compound	space group	theory	magnetic moment per atom [Bohr magnetons per atom]
BaMg2Sb2	I4/mmm, no. 139	r2SCAN+rVV10	0.00
K2(HTeO3)2·H2O	P21, no. 4	r2SCAN+rVV10	0.00